First-principles data

* orthorhombic AgCl3Na2 (Immm), (001) biaxial strain, ε_∥ = +2%, ε_⊥ = 0: r²SCAN+rVV10 calculated band gap 3.02 eV
* triclinic BaP8 (P-1), p-type transport: r²SCAN + SOC (remark: The undoped crystal's own electrons and holes change the coefficient by 10 μV/K or more up to 10¹⁸ per cm³ at 900 K, and the second set's often at heavier doping and lower temperature too. Those values hang on the gap, and on giving electrons and holes the same relaxation time. r2SCAN usually makes a gap too narrow. HSE06 gives these bands a gap of 1.44 eV) Seebeck coefficient at 600 K (doping 1e+18 per cm³) 637 μV/K, Seebeck coefficient at 600 K (doping 1e+19 per cm³) 439 μV/K, Seebeck coefficient at 600 K (doping 1e+20 per cm³) 243 μV/K
* FeB-type SiZr: r2SCAN meta-GGA bulk modulus 149 GPa
* monoclinic AlNbO4 (P2/c): r2SCAN meta-GGA mean phonon frequency (Al) 390 cm-1, mean phonon frequency (Nb) 252 cm-1, mean phonon frequency (O) 485 cm-1
* hexagonal AuInY (10-10) (P-62m), half a layer of AuInY termination above In: r2SCAN meta-GGA work function 3.99 eV
* orthorhombic Co3Fe2Th (1 1 0) (Cmmm): the study of a molecule's splitting in DFT (r²SCAN, on a path from the gas that only a learned potential relaxed) (remark: on the Co side of (110)) barrier to splitting gaseous H2 in r2SCAN 0 eV
* orthorhombic Fe2Rh5V (Pbam): r2SCAN meta-GGA site moments (V) -0.63 μB, site moments (Fe) 3.40 μB
* La2NiPd3As4 (P-4m2): r2SCAN meta-GGA electrons per atom (filled shells, La 5d) 2.1, band centre from the Fermi level (filled shells, La 5d) -2.82 eV, electrons per atom (filled shells, La 4f) 0.2, band centre from the Fermi level (filled shells, La 4f) -1.95 eV, electrons per atom (filled shells, Ni 3d) 8.9, band centre from the Fermi level (filled shells, Ni 3d) -1.53 eV
* trigonal Br6MgPuRb (P-31c): r²SCAN+U field gradient Vzz (Rb) -1.53 ×10²¹ V/m², field gradient's asymmetry (Rb) 0.13, quadrupole coupling size (Rb) 4.94 MHz, highest NQR line (Rb) 2.48 MHz, field gradient Vzz (Mg) -0.106 ×10²¹ V/m², field gradient's asymmetry (Mg) 0.44
* Mg2Sn2SbPAs2 (P1), 2 + 2 superlattice: DFT (PBEsol) calculated band gap 0.42 eV
* monoclinic CaLaN3Pu (P21/m): r2SCAN meta-GGA energy above hull 26 meV/atom, cohesive energy 5.39 eV/atom, density 7.87 g/cm³, formation energy with spin-orbit coupling -1.453 eV/atom
* monoclinic Hg2SeTe (C2): r2SCAN meta-GGA energy relative to the I-42m order 0.914 meV/atom
* monoclinic AgLa2Pd (P21/m): r2SCAN meta-GGA electrons per atom (filled shells, La 5d) 2.1, band centre from the Fermi level (filled shells, La 5d) -1.80 eV, electrons per atom (filled shells, La 4f) 0.1, band centre from the Fermi level (filled shells, La 4f) -1.91 eV, electrons per atom (filled shells, Pd 4d) 9.2, band centre from the Fermi level (filled shells, Pd 4d) -3.25 eV
* FeIr3 (P4/mmm), +0.75% biaxial strain in the (001) plane: PBEsol+DMFT largest lasting moment of a d shell in the paramagnet 0.857 μB, largest instantaneous moment of a d shell 2.060 μB, mass enhancement of the quasiparticles 1.430
* Al3Mn4, (001)-oriented film, ~10 Å slab cut parallel to the {100} planes of the cubic parent structure: PBEsol+DMFT largest lasting moment of a d shell in the paramagnet 0.666 μB, largest instantaneous moment of a d shell 2.068 μB, mass enhancement of the quasiparticles 1.623
* monoclinic Bi4Pb4Se5Te5 (Pm), (001) in-plane biaxial strain of +1.6%: r²SCAN+rVV10 longest distance from Bi to its first shell of neighbours 3.303 Å, strain normal to the (001) plane -1.842 %
* Cs2ZnSnTe4 (I-42m): r²SCAN+rVV10 largest acousto-optic figure of merit for longitudinal sound 182.41 10⁻¹⁵ s³/kg, largest Brillouin figure n⁷p²/ρv 2029 10⁻⁹ m² s/kg, change of the mean refractive index with pressure 67.13 10⁻³ per GPa, largest stress-optic coefficient 93.5 per TPa
* Ni3Ga7 (Im-3m): r2SCAN meta-GGA highest phonon energy 38 meV
* tetragonal BiHTi (0 0 1) (P4/nmm): rev-vdW-DF2 work function 4.28 eV
* orthorhombic BaCdO4Sr2 (Cmcm): r2SCAN meta-GGA quadrupole coupling size (Sr) 30.9 MHz, highest NQR line (Sr) 5.14 MHz, field gradient Vzz (Cd) -2.19 ×10²¹ V/m², field gradient's asymmetry (Cd) 0.97
* trigonal MoV5 (P-3m1): r2SCAN meta-GGA plasma frequency 4.28 eV, rms Fermi velocity 2.94 ×10⁵ m/s, resistivity times mean free path 8.56 ×10⁻¹⁶ Ω m², lowest plasma frequency 4.09 eV, highest plasma frequency 4.64 eV, resistivity times mean free path along best axis 7.67 ×10⁻¹⁶ Ω m²
* monoclinic Mg2N3Nb (C2/c): DD-RSH-CAM with spin-orbit coupling calculated band gap 2.80 eV
* orthorhombic AlV4W3 (Pmmm): r2SCAN meta-GGA volume 14.4 Å³/atom
* rhombohedral AlAsCdSe (R3m): r²SCAN and r²SCAN+rVV10 refractive indices for light polarised (across c) 2.699, refractive indices for light polarised (along c) 2.774
* orthorhombic Co7Ni3 (Amm2): r2SCAN meta-GGA shear modulus 104 GPa, Young's modulus 269 GPa, Poisson ratio 0.29, density 9.15 g/cm³, hydrostatic bulk modulus 217 GPa, universal anisotropy index 1.5
* C2/m CuAl(001) on Pm-3m ScPt3(100): r²SCAN+rVV10 work of separation 5.08 J/m², shortest distance across 2.46 Å, contact potential -1.30 eV
* CaSb4Te7 (P-3m1): Boltzmann equation in r²SCAN+rVV10 share of the lattice thermal conductivity that is tunnelling between modes at 300 K by the Boltzmann equation in r2SCAN 11.61 %, ratio of the best direction's lattice thermal conductivity to the worst's at 300 K by the Boltzmann equation in r2SCAN 3.89, lattice thermal conductivity in its worst direction at 300 K by the Boltzmann equation in r2SCAN 0.49 W/(m K), mean width of the phonons, as a share of their frequency, at 300 K by the Boltzmann equation in r2SCAN 2.51 %, mean lattice thermal conductivity at 300 K by the Boltzmann equation in r2SCAN 1.43 W/(m K)
* triclinic Ge4MgO12V2 (P1): r²SCAN+U shifted to the HSE06 gap onset of direct absorption at 1 per μm 3.32 eV, calculated onset above band gap 0.08 eV, onset of direct absorption at 10 per μm 5.60 eV, direct absorption at 589 nm 0.00 per μm, efficiency of an ideal solar cell 0.5 μm thick by direct absorption 1.3 %
* rhombohedral Al4As4CdSe (R3m), V_As center, Wyckoff site 3a, x = 0, y = 0, z = 0.05: r²SCAN with HSE06 band edges (remark: further charges may be stable) unpaired electrons (charge +3) 0.00, unpaired electrons (charge +1) 0.00, unpaired electrons (charge 0) 1, unpaired electrons (charge -1) 0.00
* tetragonal CoTa5 (P4/mmm): MACE-MPA-0 (machine-learned potential) lowest optical phonon at the zone centre (negative if imaginary) 49.22 cm⁻¹
* rhombohedral C2CaNiO6 (R-3): r²SCAN+U energy above hull 3 meV/atom, density 3.45 g/cm³
* KNaLi2Se2 (P4mm): PET-MAD-S 1.6 (machine-learned potential) lowest optical phonon at the zone centre (negative if imaginary) 85.82 cm⁻¹